First-principles data

According to PBE, zinc-blende HgSe has a unit cell volume (Z = 4) of 245.8 Å³.
At the vdW-DF-cx level, simple cubic Ge (space group Pm-3m) shows a unit cell volume of 20.25 Å³, a number of atoms in the cell of 1 and a volume per atom of 20.25 Å³.
At the r2SCAN level, Na2Ni2USe4 (space group P-1, no. 2) shows a unit cell volume (Z = 1) of 197.7 Å³.
At the SevenNet-0 (machine-learned potential) level, CuBO2 (space group P21/c) shows a unit cell volume of 190.6 Å³, a number of formula units Z of 4 and a volume per atom of 11.91 Å³.
According to r²SCAN+rVV10, Cs5BiO4 (space group C2/m, no. 12) has a unit cell volume (Z = 4) of 1185 Å³.
According to PBEsol, GaBNSb (space group P3m1, no. 156) has a unit cell volume of 60.00 Å³ and a number of formula units Z of 1.
According to PBEsol, dimorphite (As4S3) has a unit cell volume (28 atoms) of 718.2 Å³ and a volume per atom of 25.65 Å³.
At the WC level, SrAu2In2 (space group P4/nmm, no. 129) shows a unit cell volume (Z = 2) of 245.0 Å³.
At the HSE06 level, Ga5P2Sb3 (space group Imm2, no. 44) shows a unit cell volume of 503.5 Å³ and a number of formula units Z of 2.
At the LDA level, HgSiSe (space group Pmn2_1, no. 31) shows a unit cell volume (6 atoms) of 126.8 Å³.
According to r2SCAN, Rb3Li2F6 (space group Fmmm, no. 69) has a unit cell volume of 710.2 Å³ and a number of atoms in the cell of 44.
At the rMS-RPBEl level, Ba2SiO4 (space group I4/mmm, no. 139) shows a unit cell volume (14 atoms) of 202.2 Å³ and a volume per atom of 14.45 Å³.